First-principles data

Crystal, Symmetry, Case, Functional, Remark, Result
orthorhombic lanthanum yttrium oxide, Pnma, (001) plane strained biaxially by +1.2%, r²SCAN, -, lowest optical phonon at the zone centre (negative if imaginary) 71.45 cm⁻¹; mean electronic relative permittivity 4.237; long-wavelength refractive index (mean over directions) 2.058
AcSCl, F-43m, +1% biaxial strain in the (111) plane, BLYP+SOC, -, lowest optical phonon at the zone centre (negative if imaginary) 126.9 cm⁻¹
LuO2, C2/m, -, r²SCAN, -, lowest optical phonon at the zone centre (negative if imaginary) 103.8 cm⁻¹; mean lattice thermal conductivity at 300 K 20.55 W/(m K); mean lattice thermal conductivity at 300 K with a single isotope of each element 20.56 W/(m K)
tetragonal Al4GaNAs4, I-4, -, r²SCAN, -, lowest optical phonon at the zone centre (negative if imaginary) 118.3 cm⁻¹
Be2HgZnTe4, Pmm2, -, N12, -, lowest optical phonon at the zone centre (negative if imaginary) 35.40 cm⁻¹
orthorhombic Y2S2Se, Immm, [010]–[100] shear strain: +4.5%, r²SCAN, -, lowest optical phonon at the zone centre (negative if imaginary) 65.37 cm⁻¹
monoclinic CdIn2GeSbAs3, Cm, uniaxially strained by +1.5% along [010], r²SCAN, "doubtful: differences from other cells or methods may come from unequal k-meshes, smearings or other settings", lowest optical phonon at the zone centre (negative if imaginary) 45.42 cm⁻¹
tetragonal MoTi8, I4/mmm, -, PET-OMat-S (machine-learned potential), -, lowest optical phonon at the zone centre (negative if imaginary) -90.00 cm⁻¹
cubic Sc2AgGa, Fm-3m, -, MACE-MPA-0 (machine-learned potential), -, lowest optical phonon at the zone centre (negative if imaginary) 75.67 cm⁻¹
rhombohedral CS14, R-3m, -, rVV10, -, lowest optical phonon at the zone centre (negative if imaginary) 34.87 cm⁻¹
BaIrGe, P4/nmm, -1.5% biaxial strain in the (001) plane, SevenNet-0 (machine-learned potential), -, lowest optical phonon at the zone centre (negative if imaginary) 15.47 cm⁻¹
trigonal Mg2HgZn5Se8, P3m1, -, HSE, -, lowest optical phonon at the zone centre (negative if imaginary) 18.74 cm⁻¹
orthorhombic CSi3, Pmmn, -, r²SCAN, -, lowest optical phonon at the zone centre (negative if imaginary) 153.4 cm⁻¹
cubic RhCo7, Fm-3m, -, GGA-PBEsol, -, lowest optical phonon at the zone centre (negative if imaginary) 101.9 cm⁻¹
hexagonal Nb2CSb, P63/mmc, same cell size and shape as Hf2CSb, r²SCAN, -, lowest optical phonon at the zone centre (negative if imaginary) 46.59 cm⁻¹
monoclinic Ba2Ca2SiGeSe8, Pm, same cell size and shape as Ba2Ca2SiGeS8, MACE-MPA-0 (machine-learned potential), -, lowest optical phonon at the zone centre (negative if imaginary) -49.62 cm⁻¹
cubic gallium niobate (GaNbO4), F-43m, -, BLYP, -, lowest optical phonon at the zone centre (negative if imaginary) 39.75 cm⁻¹
trigonal GaAl2N2P, P3m1, -, SevenNet-l3i5 (machine-learned potential), -, lowest optical phonon at the zone centre (negative if imaginary) 88.35 cm⁻¹
cubic Cs3KAu4, Pm-3m, -, GGA-PBEsol, -, lowest optical phonon at the zone centre (negative if imaginary) 12.35 cm⁻¹; mean electronic relative permittivity 4.245; long-wavelength refractive index (mean over directions) 2.060; birefringence (extraordinary less ordinary index) 0.000
trigonal InGa5As6, P31m, "+3% [11-20] uniaxial strain, lateral dimensions fixed", GGA-PBEsol, -, lowest optical phonon at the zone centre (negative if imaginary) 50.91 cm⁻¹
orthorhombic dicobalt nitride (Co2N), Pnnm, [001]–[100] shear strain: +3.6%, r²SCAN, -, lowest optical phonon at the zone centre (negative if imaginary) 120.3 cm⁻¹
rhombohedral Cd2HgZnS4, R3m, uniaxially strained by +3% along [1-100], GGA-PBEsol, -, lowest optical phonon at the zone centre (negative if imaginary) 25.85 cm⁻¹
monoclinic Sr2Mg2Zn2Si3Ge, C2, same cell size and shape as Sr2Mg2Au2Si3Ge, PET-MAD-S 1.6 (machine-learned potential), -, lowest optical phonon at the zone centre (negative if imaginary) 90.99 cm⁻¹
tetragonal TiNbMoGa, P4mm, -, GGA-PBEsol, -, lowest optical phonon at the zone centre (negative if imaginary) 159.3 cm⁻¹; resistivity from phonons at 300 K (in the basal plane) 26.37 μΩ cm; resistivity from phonons at 300 K (along c) 28.57 μΩ cm; electron-phonon coupling constant λ 0.223; electrons' mean free path at 300 K 8.745 nm